Simulation summary

Q: What does r2SCAN give for Cs2CoMnSe4 (C2/c) (remark: With all its spins parallel, the crystal lies 237 meV per spin above this order in r2SCAN+rVV10, which is far less than in the model. So its spins don't follow the model, and none of these values can be relied on)?
A: The Curie Weiss temperature is -2390 K.